{"compound": "CaIn4SnSe8", "space_group": "R3m, No. 160", "method": "r2SCAN+rVV10", "density of states at the Fermi energy [per eV per atom]": 0.27}
{"compound": "LaPdAgAu", "space_group": "R3m, No. 160", "method": "r2SCAN", "density of states at the Fermi energy [per eV per atom]": 0.37}
{"compound": "La6Co2Pd", "space_group": "P-31m", "method": "r2SCAN+rVV10", "density of states at the Fermi energy [per eV per atom]": 1.03}
{"compound": "NiIr5", "space_group": "Cm, No. 8", "method": "r2SCAN", "density of states at the Fermi energy [per eV per atom]": 1.13}
{"compound": "Y2PtGa", "space_group": "P4/mmm, No. 123", "method": "r2SCAN", "density of states at the Fermi energy [per eV per atom]": 0.46}
{"compound": "ordered Zr0.75Ti0.25Sb", "space_group": "R3, No. 146", "method": "r2SCAN", "density of states at the Fermi energy [per eV per atom]": 0.47}
{"compound": "Mg2Zn6Ga", "space_group": "P-3m1, No. 164", "method": "r2SCAN", "density of states at the Fermi energy [per eV per atom]": 0.21}
{"compound": "NiCuAs", "space_group": "P4/nmm, No. 129", "method": "r2SCAN", "density of states at the Fermi energy [per eV per atom]": 0.62}